Calculated properties

DFT (PBEsol) run on Cs3H2I in P-3m1 finished: volume of the unit cell = 230.1 Å³, number of formula units Z = 1
SevenNet-0 (machine-learned potential) run on Sr2AgGa3 in P-6m2, hexagonal finished: volume of the unit cell = 160.7 Å³, number of formula units Z = 1